With r²SCAN+U, we obtain for Fe3MoO6 (P-1) a cell volume V of 212.6 Å³, a number of formula units Z of 2 and a volume per atom of 10.63 Å³. With GGA-PBEsol, we obtain for trigonal La2NAs (P3m1) a cell volume V of 113.1 Å³ and a number of atoms in the cell of 4. Calculations on tetragonal RaIn2Ga2 (I4/mmm) with GGA-PBEsol yield a cell volume V of 261.9 Å³ and a number of atoms in the cell of 10. With r²SCAN, we obtain for tetragonal Ca2Rh5Ga2Si (P4/mbm) a cell volume V of 319.0 Å³ and a number of formula units Z of 2. With PET-OMAD-S (machine-learned potential), we obtain for cubic SiGeC4N8 (P-43m) a cell volume V of 310.6 Å³, a number of formula units Z of 1 and a volume per atom of 22.18 Å³. Calculations on Au2SiS3 (Cmc21) with r²SCAN yield a cell volume V (Z = 4) of 573.5 Å³. With PET-MAD-S 1.6 (machine-learned potential), we obtain for orthorhombic ordered PtGe0.5Si0.5 (Pmma) a cell volume V of 123.6 Å³ and a number of atoms in the cell of 8. With GGA-PBE, we obtain for tetragonal V3Fe3Ga2C2 (P-4m2) a cell volume V (10 atoms) of 117.3 Å³ and a volume per atom of 11.73 Å³. With GGA-PBEsol, we obtain for tetragonal MnAgGa2Te4 (I-42m) a cell volume V (16 atoms) of 478.2 Å³. Calculations on rhombohedral HgCd3Se2Te2 (R3m) with MACE-MPA-0 (machine-learned potential) yield a cell volume V (hexagonal axes) of 804.0 Å³ and a number of formula units Z of 3. Calculations on FeSbSe (P21/c) with GGA-PBEsol yield a cell volume V of 209.5 Å³ and a number of formula units Z of 4. With r²SCAN, we obtain for orthorhombic Hf2ZrRuN4 (Pmmm) a cell volume V (Z = 1) of 90.20 Å³.